crystal; symmetry; case; functional; largest displacement of a host atom [angstrom]
monoclinic Sr2AgAuO4; C2/m; neutral F interstitial (F_i), 24-atom cell; DFT-r2SCAN; 0.659